Computed values

We ran r2SCAN meta-GGA on IrAuB (space group Fddd) and found that its E_hull is 79 meV per atom, its cohesive energy is 5.67 eV per atom, its DOS(E_F) is 0.18 per eV per atom, its bare Sommerfeld coefficient is 1.29 mJ/(mol K²), its crystal density is 16.68 g/cm3 and its formation energy E_f calculated with spin–orbit coupling (SOC) is -0.081 eV per atom.

When SrScGe (space group P4/nmm) is calculated with r2SCAN meta-GGA, the E_hull is 36 meV per atom, the cohesive energy is 3.95 eV per atom, the DOS(E_F) is 0.12 per eV per atom, the bare Sommerfeld coefficient is 0.87 mJ/(mol K²) and the crystal density is 4.13 g/cm3.

When ScMnSi (space group P-62m) is calculated with r2SCAN meta-GGA, the E_hull is 8 meV per atom, the cohesive energy is 4.65 eV per atom, the DOS(E_F) is 0.56 per eV per atom, the bare Sommerfeld coefficient is 3.96 mJ/(mol K²) and the crystal density is 4.30 g/cm3. In experiments on it, the density is 4.44 g/cm³ (Fe2P type, X-ray density, X-ray diffraction).

When NbRh (space group Amm2) is calculated with r2SCAN meta-GGA, the E_hull is 25 meV per atom, the cohesive energy is 6.36 eV per atom, the DOS(E_F) is 0.60 per eV per atom, the bare Sommerfeld coefficient is 2.82 mJ/(mol K²) and the crystal density is 10.31 g/cm3.

We ran r2SCAN meta-GGA on Y4MgCu5 (space group P4/mmm) and found that its E_hull is 69 meV per atom, its cohesive energy is 3.94 eV per atom, its DOS(E_F) is 0.56 per eV per atom, its bare Sommerfeld coefficient is 13.2 mJ/(mol K²) and its crystal density is 5.86 g/cm3.

We ran r2SCAN meta-GGA on Ti5TaFe4 (space group P4/mmm) and found that its E_hull is 25 meV per atom, its cohesive energy is 5.16 eV per atom, its DOS(E_F) is 0.38 per eV per atom, its bare Sommerfeld coefficient is 8.9 mJ/(mol K²), its crystal density is 7.83 g/cm3 and its formation energy E_f calculated with spin–orbit coupling (SOC) is -0.162 eV per atom.

We ran r²SCAN+rVV10 on Ac3RhSe2 (space group Immm) and found that its E_hull is 13 meV per atom, its cohesive energy is 5.46 eV per atom, its DOS(E_F) is 0.64 per eV per atom, its bare Sommerfeld coefficient is 9.00 mJ/(mol K²), its crystal density is 8.38 g/cm3 and its formation energy E_f calculated with spin–orbit coupling (SOC) is -1.669 eV per atom.

When TiTaPt6 (space group P4/mmm) is calculated with r2SCAN meta-GGA, the E_hull is 82 meV per atom, the cohesive energy is 6.60 eV per atom, the DOS(E_F) is 0.75 per eV per atom, the bare Sommerfeld coefficient is 14.16 mJ/(mol K²), the crystal density is 18.88 g/cm3 and the formation energy E_f calculated with spin–orbit coupling (SOC) is -0.745 eV per atom.

When Mg2CrTi3S8 (space group R-3m) is calculated with r2SCAN meta-GGA, the E_hull is 61 meV per atom, the cohesive energy is 4.67 eV per atom, the DOS(E_F) is 0.49 per eV per atom, the bare Sommerfeld coefficient is 16.1 mJ/(mol K²) and the crystal density is 3.02 g/cm3.

When AcVOSe2 (space group C2/m) is calculated with r2SCAN meta-GGA, the E_hull is 16 meV per atom, the cohesive energy is 5.44 eV per atom, the DOS(E_F) is 0.07 per eV per atom, the bare Sommerfeld coefficient is 0.90 mJ/(mol K²), the crystal density is 7.31 g/cm3 and the formation energy E_f calculated with spin–orbit coupling (SOC) is -2.221 eV per atom.

When Mg2Zr2Pt3 (space group R3m) is calculated with r2SCAN meta-GGA, the E_hull is 42 meV per atom, the cohesive energy is 5.51 eV per atom, the DOS(E_F) is 0.12 per eV per atom, the bare Sommerfeld coefficient is 2.03 mJ/(mol K²), the crystal density is 10.28 g/cm3 and the formation energy E_f calculated with spin–orbit coupling (SOC) is -0.951 eV per atom.

When CoTaSe2 (space group P21/c) is calculated with r²SCAN+rVV10, the E_hull is 137 meV per atom, the cohesive energy is 5.25 eV per atom, the DOS(E_F) is 0.10 per eV per atom, the bare Sommerfeld coefficient is 0.96 mJ/(mol K²), the crystal density is 8.50 g/cm3 and the formation energy E_f calculated with spin–orbit coupling (SOC) is -0.566 eV per atom.